* ScRuSbO6 (P42nm): DFT-r2SCAN mean Sc Bader volume 8.2 Å^3, mean Ru Bader volume 10.9 Å^3, mean Sb Bader volume 9.2 Å^3, mean O Bader volume 12.5 Å^3
* Ti6PdSb2 (P-62m): DFT-r2SCAN perceptual lightness L* 77, color coordinate a* 2, b* coordinate in CIELAB colour space 3, chroma (C*ab) 4
* CaYIrPd (F-43m), 193Ir Mössbauer spectrum: DFT-r2SCAN iridium isomer shift referenced to metallic iridium 1.99 mm/s, Mössbauer quadrupole splitting of iridium 0.00 mm/s
* Pb3Te2Se (P-3m1), temperature: 900, bands: hse06, carriers: electrons, doping: 19: strained cells' levels (r²SCAN, without spin-orbit coupling) electron DP constant 3.3 eV
* Ca3Cu2Zn2P4 (P-3m1): r²SCAN+SOC (remark: The undoped crystal's own electrons and holes change the coefficient by 10 μV/K or more up to 10¹⁸ per cm³ at 300 K, up to 10¹⁹ at 600 K and up to 10²⁰ at 900 K, and the second set's often at heavier doping and lower temperature too. Those values hang on the gap, and on giving electrons and holes the same relaxation time. r2SCAN usually makes a gap too narrow. HSE06 gives these bands a gap of 0.64 eV) thermopower of the undoped material at room temperature assuming DOS-proportional scattering 295 μV K⁻¹, thermopower of the undoped material at 600 K assuming DOS-proportional scattering 211 μV K⁻¹, thermopower of the undoped material at 900 K assuming DOS-proportional scattering 174 μV K⁻¹
* YFeNi4 (Cmmm): DFT-r2SCAN magnetic moment on the yttrium atom -0.14 μB, magnetic moment on the iron atom 2.97 μB
* CsCoF4 (I4/mcm): r²SCAN+U net spin moment 0.00 μB/atom
* MgSc6Cu5 (Cmmm), (010) surface, 13.8 Å film: DFT-PBEsol N(E) within ~0.2 eV of EF 0.806 states/eV per atom
* BaV2O2F8 (P-1): r²SCAN+rVV10 calculated VBM–CBM gap 3.62 eV
* Bi2Pt2O7 (Fd-3m), C on O's site, site 48f at 0.42 0.12 0.12: r²SCAN with HSE06 band edges (remark: further charges may be stable) number of unpaired spins in charge state 0 0.00, number of unpaired spins in charge state -1 1
* CmRhIr (Imma): DFT-r2SCAN perceptual lightness L* 84, color coordinate a* 0.00, b* coordinate in CIELAB colour space 5, chroma (C*ab) 5
* V2O3 (Ibca): r²SCAN+U E_hull (compound itself excluded from the hull) -45 meV/atom